DFT results

pyrite-type MgSe2 (#205) by r²SCAN+rVV10 -> magnetic moment 0.00 μB per atom
MnFe3Te4 (#111) by GGA-PBEsol -> magnetic moment 0.04 μB per atom
cubic Mn3Ga (#225), at 6 GPa by r²SCAN -> magnetic moment 0.00 μB per atom; vs measured: Mn3Ga (cubic D0_3, Fm-3m): saturation moment per atom = 0.133 μB (film, 300 K, on V-buffered MgO, possible atomic disorder)
Pd3Zn (#221) by r²SCAN -> magnetic moment 0.00 μB per atom